Computed values

Crystal; Symmetry; Case; Method; Remark; Result
C14H10CdN12S2; P21/c, no. 14; -; r2SCAN+rVV10; -; "second-order elastic constant C11 51.2 GPa; second-order elastic constant C12 13.9 GPa; second-order elastic constant C13 8.9 GPa; second-order elastic constant C22 47.7 GPa; second-order elastic constant C23 10.6 GPa; second-order elastic constant C33 15.4 GPa"
IrLa6P2Se3; C2/m, no. 12; -; r2SCAN+rVV10; -; interband ε2 averaged over 800–2500 nm 12
K3NaO6Th2; C2/c, no. 15; K(Na) center, in the growth environment that most promotes this defect; r2SCAN with HSE06 band edges; -; defect formation energy E^f for a mid-gap Fermi level 0.24 eV
NpO4Rb2; I4/mmm, no. 139; -; HSE06 hybrid DFT; -; "calculated minimum vertical gap between the valence and conduction bands 3.47 eV; calculated Eg (with SOC) 2.94 eV"
PdRhSi; F-43m, no. 216; -; r2SCAN meta-GGA; -; "modulus of elasticity in shear 67.7 GPa; Young's modulus of elasticity 183 GPa; Poisson ratio (ν) 0.35; ρ 8.92 g/cc; B 203 GPa; universal elastic anisotropy (AU) 1.4"
WSe2/ZrSe3 heterobilayer; -; -; HSE06 with r2SCAN's spin-orbit shift; -; "calculated bandgap of ZrSe3 1.22 eV; calculated bandgap of WSe2 1.72 eV"
FeB-type LaSi; -; (001) surface plane, LaSi termination above LaSi; r2SCAN meta-GGA; -; half the trace of the surface stress tensor (tensile positive) 0.0 N/m
P63/mmc Ti2GaN(0001) on P63/mmc Pt2Si3(0001); -; -; r2SCAN+rVV10; -; "work of separation 4.43 J m-2; minimum atom–atom distance between film and substrate 2.48 Å; junction contact potential 0.46 eV"
Ca5Zn; P4/mmm, no. 123; -; r2SCAN meta-GGA; -; "n(Zn 3d) per atom summed over filled states 10; centroid of the occupied Zn 3d PDOS (EF = 0) -7.12 eV"
melt-quenched amorphous Al-Ta-Si-O (cation ratio Al:Ta:Si = 68:25:7); -; -; HSE06 hybrid DFT; a learned potential made the glass; calculated Eg including tail states 5.221 eV
half-Heusler RhSbTh; -; (110) surface plane, film thickness 11.7 Å; DFT (PBEsol); -; surface electron affinity χ 3.48 eV
Au3BiO6; C2/m, no. 12; T/K = 300; r2SCAN meta-GGA; -; "ω at 50% κph accumulation (100 nm grains) 62 cm⁻¹; ω at 90% κph accumulation (100 nm grains) 268 cm⁻¹"
Pt5Sc2Zn; Pbam, no. 55; -; r2SCAN meta-GGA; -; "CIE 1976 lightness 83; CIE 1976 a* coordinate -2; b* value 0.00; CIELAB chroma 2"
YSc2Pd3; P4/mmm; -; r2SCAN meta-GGA; -; "ρ 7.22 g/cc; decomposition energy (negative if stable) 19 meV atom⁻¹; density of states at the Fermi energy 0.63 per eV per atom"
Ga4O7Sn; Pmn21, no. 31; -; HSE06 hybrid DFT; -; "high-frequency dielectric constant 3.36; refraction index 1.83; optical birefringence 0.047; electronic zero-frequency reflectivity R(0) 0.086; electronic dipole polarizability 18.4 Å³ per formula unit"
GaI4KNa2; P2/m, no. 10; -; r2SCAN+rVV10; -; VBM-referenced center of mass of the occupied I 5p partial DOS -1.63 eV
Mg6NiO8; Fm-3m, no. 225; Ni(Mg)^× center, 30 atoms/cell; PBEsol+DMFT; -; "largest persistent d-electron local moment in the paramagnet 1.863 μ_B; largest instantaneous d-shell moment m_inst 1.899 μ_B"
Al2Au2MgY; P-3m1, no. 164; -; r2SCAN meta-GGA; -; "unscreened Drude ħω_p 5.59 eV; minimum unscreened plasma energy over polarizations 4.62 eV; energy of the lowest-lying plasmon 13.67 eV; plasmonic quality factor −ε1/ε2 at 633 nm 0.50; percentage of solar radiation absorbed by an opaque slab 38 %; visible light transmittance of a 10 nm film 40 %"
CuS4ScTi; Imma, no. 74; conduction electrons; HSE06 + SOC; -; "maximum power factor divided by relaxation time at 300 K with a Seebeck coefficient magnitude of at least 100 μV/K 2.2 ×10¹⁰ W/(m K² s); maximum power factor divided by relaxation time at 600 K with a Seebeck coefficient magnitude of at least 100 μV/K 15 ×10¹⁰ W/(m K² s)"
O6Rh2Te; P42/mnm, no. 136; -; r2SCAN meta-GGA; "has imaginary modes; may be too low, without LO-TO splitting"; frequency of the highest phonon mode 772 cm⁻¹
LuO6Y3; C2, no. 5; Lu(i) center, in the growth environment that most promotes this defect; r2SCAN with HSE06 band edges; further charges may be stable; defect formation energy E^f for a mid-gap Fermi level 0.06 eV
AuGaLaY; F-43m, no. 216; -; r2SCAN meta-GGA; -; "real relative permittivity (n² − k²) at 633 nm 0.10; imaginary part of the dielectric function at 633 nm 17"
S3SeU2; R-3m, no. 166; -; r2SCAN+rVV10; -; "E_above_hull 122 meV atom⁻¹; E_coh 5.63 eV per atom; ρ 6.54 g/cc; DFT+SOC formation energy -1.641 eV per atom"
Ga2S3Sb2Te3; R-3m, no. 166; -; rVV10; -; frequency of the lowest Γ-point optical mode (negative values denote imaginary frequencies) -133.5 cm⁻¹
alpha-Ti; -; ε_[11-20] = +1%, uniaxial; MEAM (force field); -; frequency of the lowest Γ-point optical mode (negative values denote imaginary frequencies) 170.9 cm⁻¹
cubic SrF2(111) on cubic InP(111)B, coincidence cell 2; -; -; r2SCAN+rVV10; -; "work of separation 0.469 J m-2; minimum atom–atom distance between film and substrate 2.38 Å; interface dipole -1.01 eV"
PVZr; Pnma, no. 62; -; r2SCAN meta-GGA; -; maximum ρλ over the transport axes 26.4 ×10⁻¹⁶ Ω m²
Ba(SCN)Cl; P21/m; electrons; HSE06 + SOC; -; "Seebeck coefficient at 600 K and a carrier concentration of 1e+18 cm⁻³ -702 μV K⁻¹; Seebeck coefficient at 600 K and a carrier concentration of 1e+19 cm⁻³ -503 μV K⁻¹; Seebeck coefficient at 600 K and a carrier concentration of 1e+20 cm⁻³ -308 μV K⁻¹; Seebeck coefficient at 600 K and a carrier concentration of 1e+21 cm⁻³ -129 μV K⁻¹"
RhCo2; P4/nmm; (100) surface, 3.9 Å film; PET-OMat-S (machine-learned potential); -; E_surf 2.38 J m-2
LaRhPdGa2; P4/nmm; -; r2SCAN meta-GGA; -; "Vzz at the La nucleus -0.70 ×10²¹ V/m²; asymmetry parameter η of the La EFG tensor 0.00; magnitude of e²qQ/h at the La site 3.50 MHz; highest La NQR frequency 0.749 MHz; Vzz at the Rh nucleus 7.28 ×10²¹ V/m²; asymmetry parameter η of the Rh EFG tensor 0.00"
InLa5S4; I4/m, no. 87; -; r2SCAN+rVV10; -; "La 5d contribution to N(EF) in states per eV per La atom 0.52; La 4f contribution to N(EF) in states per eV per La atom 0.11; In 5s contribution to N(EF) in states per eV per In atom 0.004; In 5p contribution to N(EF) in states per eV per In atom 0.42; S 3p contribution to N(EF) in states per eV per S atom 0.051"
Br6FeNp; P-31m, no. 162; -; r2SCAN+U+rVV10; -; "average Fe Bader charge 1.21 e; average Np Bader charge 2.09 e; average Br Bader charge -0.55 e"